DFT results

SOGGA predicts that rhombohedral Mg$_{2}$Mn$_{2}$S$_{3}$Se (No. 160) (remark: not the ground state) has a volume of the unit cell (hexagonal axes) of 539.6 Å³, a number of atoms in the cell of 24 and a volume per atom of 22.48 Å³.
BLYP gives cubic InNiSn (No. 216) a volume of the unit cell (Z = 4) of 260.6 Å³ and a volume per atom of 21.72 Å³.
PET-OMat-S (machine-learned potential) predicts that orthorhombic Ca$_{2}$PdAuP$_{2}$ (No. 38) has a volume of the unit cell of 249.4 Å³, a number of formula units Z of 2 and a volume per atom of 20.79 Å³.
PET-OMAD-S (machine-learned potential) predicts that trigonal Al$_{2}$PAs (No. 156) has a volume of the unit cell of 259.7 Å³ and a number of formula units Z of 3.
r2SCAN+rVV10 predicts that BiSc4Te3 (I4/mmm) has a volume of the unit cell of 408.8 Å³ and a number of atoms in the cell of 16.
DFT-PBEsol predicts that Sc3AuZn3Si2 (P-62m) has a volume of the unit cell of 149.1 Å³ and a number of formula units Z of 1.
r2SCAN0 predicts that rhombohedral SrSiF$_{6}$ (No. 148) has a volume of the unit cell (hexagonal axes) of 328.6 Å³, a number of formula units Z of 3 and a volume per atom of 13.69 Å³.
rVV10 gives rhombohedral As$_{2}$S$_{2}$Te (No. 160) a volume of the unit cell (hexagonal axes, Z = 3) of 355.9 Å³.
BLYP predicts that VPtPd2Si4 (Pm) has a volume of the unit cell of 127.9 Å³ and a number of atoms in the cell of 8.
rVV10 gives monoclinic ZrPtSSe$_{3}$ (No. 8) a volume of the unit cell of 284.1 Å³, a number of formula units Z of 2 and a volume per atom of 23.67 Å³.
MACE-MPA-0 (machine-learned potential) gives MgZnHf2O6 (R3) a volume of the unit cell (hexagonal axes) of 354.0 Å³, a number of atoms in the cell of 30 and a volume per atom of 11.80 Å³.
hybrid DFT (HSE06) predicts that monoclinic K$_{3}$BrCl$_{2}$F$_{6}$ (No. 12) has a volume of the unit cell (24 atoms) of 571.0 Å³.